First-principles data

## NiGeSe (space group #198)
r²SCAN results
unit-cell volume (12 atoms): 195.4 Å³

## MgLa2NiIn (space group #123)
HSE results
unit-cell volume (Z = 1): 140.9 Å³